Calculated properties

Compound	Symmetry	Theory	Result
ZrMn2	I4/mmm	DFT-HSE06	cell volume 83.99 Å³; number of atoms in the cell 6
bismuth(V) fluoride	P63/mmc	rev-vdW-DF2	volume of the unit cell 213.5 Å³; number of atoms in the cell 12
AgAu5Cd2	I4/mmm	PET-MAD-S 1.6 (machine-learned potential)	unit-cell volume (Z = 2) 290.2 Å³; volume per atom 18.14 Å³
Sc6As2PS3	C2/m	r²SCAN+SOC	volume of the unit cell (Z = 2) 452.6 Å³
zincblende copper monochloride	F-43m	DFT-PBEsol	unit cell volume (Z = 4) 148.5 Å³; volume per atom 18.57 Å³
ZnLa4HgSe8	I-4	DFT-PBE	volume of the unit cell 907.0 Å³; number of formula units Z 2
Sr2H2BrCl	P4mm	DFT (LDA)	volume of the conventional unit cell (6 atoms) 113.8 Å³
Rh2Sb	Fm-3m	DFT-r2SCAN	unit cell volume 215.9 Å³; number of formula units Z 4
magnesium zirconium molybdate	Pna21	DFT-HSE06	volume of the unit cell (Z = 4) 1236 Å³
Ta6Mn5Ir	Immm	DFT-r2SCAN	cell volume 347.3 Å³; number of formula units Z 2; volume per atom 14.47 Å³
TiMoRu3Ni3	P4mm	rVV10	volume of the unit cell (8 atoms) 107.5 Å³
Nb2CSTe	P3m1	DFT (LDA)	unit cell volume 84.77 Å³; number of atoms in the cell 5; volume per atom 16.95 Å³
CdZn2S3	Cc	DFT-PBEsol	unit cell volume 500.9 Å³; number of atoms in the cell 24; volume per atom 20.87 Å³
CuBaH3	Pm-3m	DFT-PBE	unit-cell volume 60.99 Å³; number of atoms in the cell 5
ternary skutterudite Ge3Ir2Se3	-	r²SCAN+rVV10	conventional cell volume (hexagonal axes, Z = 12) 1896 Å³
Sr3Ca3Au2Hg2	Amm2	PET-OMAD-S (machine-learned potential)	conventional cell volume 606.5 Å³; number of formula units Z 2
manganese monoarsenide	Pnma	DFT-PBEsol	cell volume (8 atoms) 109.1 Å³
Mn3Sn	P63/mmc	DFT-PBE	unit cell volume 111.0 Å³; number of formula units Z 2
AlB2-type TiB2	P6/mmm	SevenNet-0 (machine-learned potential)	volume of the conventional unit cell (3 atoms) 25.77 Å³; volume per atom 8.591 Å³
Mg2ZnAl2Si3N8	Pm	SevenNet-l3i5 (machine-learned potential)	cell volume V (16 atoms) 172.7 Å³
CuAl5Se8	P-42m	DFT-r2SCAN	unit cell volume 333.6 Å³; number of formula units Z 1
CsLi2PuBr6	R3	r²SCAN+rVV10	cell volume (hexagonal axes) 910.8 Å³; number of formula units Z 3; volume per atom 30.36 Å³
ZrTi3B2	P-1	DFT-PBEsol	cell volume V (12 atoms) 163.5 Å³
BiInSe3	Cmc21	r²SCAN+rVV10	unit-cell volume (20 atoms) 560.6 Å³; volume per atom 28.03 Å³